r2SCAN meta-GGA predicts that the V-Mn-Co-Ga compound VMnCoGa (F-43m) has a total spin moment per formula unit of 0.01 μB. r2SCAN meta-GGA gives CuMn2GeS4 (I-42m) a magnetic moment per formula unit of 9.01 μB. r2SCAN meta-GGA predicts that BaYbSi4N7 (P63mc) has a total magnetic moment of 1.00 μB/formula unit. r²SCAN+U gives strontium manganese oxide (Sr6Mn3O10) (Immm) a net magnetic moment per formula unit of 0.00 μB. r2SCAN meta-GGA predicts that the Na-Au-In compound NaAu4In2 (I4/mmm) has a total magnetic moment of 0.00 μB/formula unit. r²SCAN+rVV10 predicts that barium lead chloride (Ba3PbCl8) (Pm-3m) has a total magnetic moment of 0.00 μB per formula unit. AM05 predicts that Sr2NiO3I (P4/nmm) (remark: another spin order may be lower) has a magnetic moment of 0.88 μB per formula unit. PW91 gives manganochromite (Cr2MnO4) (remark: not the ground state) a net moment of 11.00 μB per formula unit. DFT-LDA predicts that iridium platinum cobalt silicide (IrPtCo6Si4) (Pm) (remark: another spin order may be lower) has a net magnetic moment per formula unit of 1.72 μB. PBE+U predicts that europium ruthenium iridium germanide (Eu2RuIrGe2) (Pmc21) (remark: another spin order may be lower) has a net moment of 14.27 μB/formula unit. r²SCAN+rVV10 gives Ta2O3Cl4 (C2/m) a net moment of 0.00 μB/formula unit. r2SCAN meta-GGA predicts that cesium bismuth antimonide (Cs4BiSb3) (P21) has a magnetic moment of 0.00 μB per formula unit.